Simulation summary

At the DFT (r2SCAN) level, EuGaSn (space group No. 194) shows a number of electrons in occupied 4p states per Ga atom of 2.0, a mean energy of the filled gallium 4p states measured from the Fermi level of -3.34 eV, a number of electrons in occupied 5s states per Sn atom of 1.2, a mean energy of the filled tin 5s states measured from the Fermi level of -7.87 eV, a number of electrons in occupied 5p states per Sn atom of 2.7 and a mean energy of the filled tin 5p states measured from the Fermi level of -2.76 eV. At the DFT (r2SCAN) level, Y3Ni8Cu (space group No. 160) shows a number of electrons in occupied 4d states per Y atom of 2.4, a mean energy of the filled yttrium 4d states measured from the Fermi level of -2.62 eV, a number of electrons in occupied 3d states per Ni atom of 8.9, a mean energy of the filled nickel 3d states measured from the Fermi level of -1.82 eV, a number of electrons in occupied 3d states per Cu atom of 9.7 and a mean energy of the filled copper 3d states measured from the Fermi level of -2.63 eV. At the DFT (r2SCAN) level, skutterudite ThOs4P12 shows a number of electrons in occupied 6d states per Th atom of 2.5, a centre of gravity of the occupied Th 6d states with respect to the top of the valence band of -5.14 eV, a number of electrons in occupied 5f states per Th atom of 0.8, a centre of gravity of the occupied Th 5f states with respect to the top of the valence band of -2.45 eV, a number of electrons in occupied 5d states per Os atom of 7.1 and a centre of gravity of the occupied Os 5d states with respect to the top of the valence band of -3.26 eV. According to DFT (r2SCAN), Ti3Ge (space group No. 82) has a number of electrons in occupied 3d states per Ti atom of 2.9, a mean energy of the filled titanium 3d states measured from the Fermi level of -1.15 eV, a number of electrons in occupied 4s states per Ge atom of 1.4, a mean energy of the filled germanium 4s states measured from the Fermi level of -9.08 eV, a number of electrons in occupied 4p states per Ge atom of 3.4 and a mean energy of the filled germanium 4p states measured from the Fermi level of -2.93 eV. At the r2SCAN+U+rVV10 level, Rb3CaMn2Cl9 (space group No. 164) shows a number of electrons in occupied 4p states per Rb atom of 6.0, a centre of gravity of the occupied Rb 4p states with respect to the top of the valence band of -9.14 eV, a number of electrons in occupied 3d states per Mn atom of 5.2, a centre of gravity of the occupied Mn 3d states with respect to the top of the valence band of -2.39 eV, a number of electrons in occupied 3p states per Cl atom of 5.7 and a centre of gravity of the occupied Cl 3p states with respect to the top of the valence band of -1.78 eV. According to DFT (r2SCAN), zinc metagermanate (ZnGeO3) (space group No. 15) has a number of electrons in occupied 2p states per O atom of 5.1 and a centre of gravity of the occupied O 2p states with respect to the top of the valence band of -2.91 eV. According to DFT (r2SCAN), SrIn2Ga2 (space group No. 139) has a number of electrons in occupied 5s states per In atom of 1.0, a mean energy of the filled indium 5s states measured from the Fermi level of -6.24 eV, a number of electrons in occupied 5p states per In atom of 2.4, a mean energy of the filled indium 5p states measured from the Fermi level of -3.13 eV, a number of electrons in occupied 4s states per Ga atom of 1.2 and a mean energy of the filled gallium 4s states measured from the Fermi level of -6.08 eV. According to r2SCAN+U+rVV10, vanadyl molybdate (VMoO5) (space group No. 85) has a number of electrons in occupied 3d states per V atom of 3.0, a centre of gravity of the occupied V 3d states with respect to the top of the valence band of -3.30 eV, a number of electrons in occupied 4d states per Mo atom of 3.3, a centre of gravity of the occupied Mo 4d states with respect to the top of the valence band of -5.49 eV, a number of electrons in occupied 2p states per O atom of 4.7 and a centre of gravity of the occupied O 2p states with respect to the top of the valence band of -3.81 eV. According to DFT (r2SCAN), Fe2VSn (space group Fm-3m) has a number of electrons in occupied 5p states per Sn atom of 3.3 and a mean energy of the filled tin 5p states measured from the Fermi level of -4.36 eV. According to DFT (r2SCAN), MgTi2NiIr2Al2 (space group No. 115) has a number of electrons in occupied 3d states per Ti atom of 3.0, a centre of gravity of the occupied Ti 3d states with respect to the top of the valence band of -2.27 eV, a number of electrons in occupied 3d states per Ni atom of 8.8, a centre of gravity of the occupied Ni 3d states with respect to the top of the valence band of -2.61 eV, a number of electrons in occupied 5d states per Ir atom of 8.1 and a centre of gravity of the occupied Ir 5d states with respect to the top of the valence band of -3.39 eV. At the r2SCAN+U level, BiMnO4 (space group No. 63) shows a number of electrons in occupied 6s states per Bi atom of 1.8, a centre of gravity of the occupied Bi 6s states with respect to the top of the valence band of -8.83 eV, a number of electrons in occupied 6p states per Bi atom of 1.2, a centre of gravity of the occupied Bi 6p states with respect to the top of the valence band of -4.71 eV, a number of electrons in occupied 3d states per Mn atom of 4.8 and a centre of gravity of the occupied Mn 3d states with respect to the top of the valence band of -4.66 eV. According to DFT (r2SCAN), In2Ge2O7 (space group Fd-3m) has a number of electrons in occupied 5s states per In atom of 0.6, a centre of gravity of the occupied In 5s states with respect to the top of the valence band of -5.33 eV, a number of electrons in occupied 5p states per In atom of 0.7, a centre of gravity of the occupied In 5p states with respect to the top of the valence band of -3.53 eV, a number of electrons in occupied 4s states per Ge atom of 0.6 and a centre of gravity of the occupied Ge 4s states with respect to the top of the valence band of -7.60 eV. At the DFT (r2SCAN) level, HfTiSbAs (space group P-6m2) shows a number of electrons in occupied 5d states per Hf atom of 3.2, a mean energy of the filled hafnium 5d states measured from the Fermi level of -3.06 eV, a number of electrons in occupied 3d states per Ti atom of 3.0, a mean energy of the filled titanium 3d states measured from the Fermi level of -2.16 eV, a number of electrons in occupied 5s states per Sb atom of 1.5 and a mean energy of the filled antimony 5s states measured from the Fermi level of -9.93 eV. At the r2SCAN+rVV10 level, FrRb3I4 (space group No. 65) shows a number of electrons in occupied 4p states per Rb atom of 6.0, a centre of gravity of the occupied Rb 4p states with respect to the top of the valence band of -9.46 eV, a number of electrons in occupied 5p states per I atom of 5.7 and a centre of gravity of the occupied I 5p states with respect to the top of the valence band of -0.43 eV. At the DFT (r2SCAN) level, V2NiPt6 (space group Fmmm) shows a number of electrons in occupied 3d states per V atom of 3.8, a mean energy of the filled vanadium 3d states measured from the Fermi level of -2.63 eV, a number of electrons in occupied 3d states per Ni atom of 8.8, a mean energy of the filled nickel 3d states measured from the Fermi level of -1.97 eV, a number of electrons in occupied 5d states per Pt atom of 8.9 and a mean energy of the filled platinum 5d states measured from the Fermi level of -3.86 eV. According to DFT (r2SCAN), Zr3Fe (space group Immm) has a number of electrons in occupied 4d states per Zr atom of 3.1, a mean energy of the filled zirconium 4d states measured from the Fermi level of -1.77 eV, a number of electrons in occupied 3d states per Fe atom of 6.9 and a mean energy of the filled iron 3d states measured from the Fermi level of -1.88 eV.